- Rb2Hf3OF12 [R-3m]: r²SCAN 11 component of the elastic stiffness tensor in Voigt notation 173 GPa, 12 component of the elastic stiffness tensor in Voigt notation 63.2 GPa, 13 component of the elastic stiffness tensor in Voigt notation 25.8 GPa, 33 component of the elastic stiffness tensor in Voigt notation 77.5 GPa, 44 component of the elastic stiffness tensor in Voigt notation 23.4 GPa, 14 component of the elastic stiffness tensor in Voigt notation -1.1 GPa
- monoclinic potassium hafnium fluoride (K2HfF6) [#15]: r²SCAN 44 component of the elastic stiffness tensor in Voigt notation 19.3 GPa, 55 component of the elastic stiffness tensor in Voigt notation 23.8 GPa, 66 component of the elastic stiffness tensor in Voigt notation 20.5 GPa, 15 component of the elastic stiffness tensor in Voigt notation 0.1 GPa, 25 component of the elastic stiffness tensor in Voigt notation -8.0 GPa, 35 component of the elastic stiffness tensor in Voigt notation -6.0 GPa
- Sc6ON5 [C2/m]: r²SCAN 46 component of the elastic stiffness tensor in Voigt notation -5.4 GPa
- tetragonal BCo2RhSc [#123]: r²SCAN 11 component of the elastic stiffness tensor in Voigt notation 332 GPa, 12 component of the elastic stiffness tensor in Voigt notation 75.7 GPa, 13 component of the elastic stiffness tensor in Voigt notation 86.6 GPa, 33 component of the elastic stiffness tensor in Voigt notation 409 GPa, 44 component of the elastic stiffness tensor in Voigt notation 75.4 GPa, 66 component of the elastic stiffness tensor in Voigt notation 55.8 GPa
- triclinic BaO16V8 [#2]: r2SCAN+U 24 component of the elastic stiffness tensor in Voigt notation -14.7 GPa, 25 component of the elastic stiffness tensor in Voigt notation 9.3 GPa, 26 component of the elastic stiffness tensor in Voigt notation 1.6 GPa, 34 component of the elastic stiffness tensor in Voigt notation 9.0 GPa, 35 component of the elastic stiffness tensor in Voigt notation 15.5 GPa, 36 component of the elastic stiffness tensor in Voigt notation -7.4 GPa
- AgTa2S4 [P3m1]: r2SCAN+rVV10 11 component of the elastic stiffness tensor in Voigt notation 187 GPa, 12 component of the elastic stiffness tensor in Voigt notation 48.2 GPa, 13 component of the elastic stiffness tensor in Voigt notation 23.3 GPa, 33 component of the elastic stiffness tensor in Voigt notation 95.4 GPa, 44 component of the elastic stiffness tensor in Voigt notation 13.2 GPa, 14 component of the elastic stiffness tensor in Voigt notation -0.4 GPa
- monoclinic Pd2Sc [#12]: r²SCAN 46 component of the elastic stiffness tensor in Voigt notation 1.5 GPa
- monoclinic CaSr4 [#12]: r²SCAN 11 component of the elastic stiffness tensor in Voigt notation 23.5 GPa, 12 component of the elastic stiffness tensor in Voigt notation 5.8 GPa, 13 component of the elastic stiffness tensor in Voigt notation 8.0 GPa, 22 component of the elastic stiffness tensor in Voigt notation 21.7 GPa, 23 component of the elastic stiffness tensor in Voigt notation 10.4 GPa, 33 component of the elastic stiffness tensor in Voigt notation 18.7 GPa
- DyPt2Si2 [P4/nmm]: r²SCAN 11 component of the elastic stiffness tensor in Voigt notation 242 GPa, 12 component of the elastic stiffness tensor in Voigt notation 99.0 GPa, 13 component of the elastic stiffness tensor in Voigt notation 152 GPa, 33 component of the elastic stiffness tensor in Voigt notation 248 GPa, 44 component of the elastic stiffness tensor in Voigt notation 67.3 GPa, 66 component of the elastic stiffness tensor in Voigt notation 8.5 GPa
- monoclinic Ca2MnNbO6 [#11]: r2SCAN+U 44 component of the elastic stiffness tensor in Voigt notation 100 GPa, 55 component of the elastic stiffness tensor in Voigt notation 73.3 GPa, 66 component of the elastic stiffness tensor in Voigt notation 85.7 GPa, 15 component of the elastic stiffness tensor in Voigt notation 27.1 GPa, 25 component of the elastic stiffness tensor in Voigt notation -3.1 GPa, 35 component of the elastic stiffness tensor in Voigt notation 26.8 GPa
- hexagonal BCo4Tm [#191]: r²SCAN 11 component of the elastic stiffness tensor in Voigt notation 268 GPa, 12 component of the elastic stiffness tensor in Voigt notation 121 GPa, 13 component of the elastic stiffness tensor in Voigt notation 116 GPa, 33 component of the elastic stiffness tensor in Voigt notation 335 GPa, 44 component of the elastic stiffness tensor in Voigt notation 77.3 GPa
- monoclinic Cl16Ti7 [#14]: r2SCAN+U 11 component of the elastic stiffness tensor in Voigt notation 37.2 GPa, 12 component of the elastic stiffness tensor in Voigt notation 5.5 GPa, 13 component of the elastic stiffness tensor in Voigt notation 10.3 GPa, 22 component of the elastic stiffness tensor in Voigt notation 24.2 GPa, 23 component of the elastic stiffness tensor in Voigt notation 9.2 GPa, 33 component of the elastic stiffness tensor in Voigt notation 26.4 GPa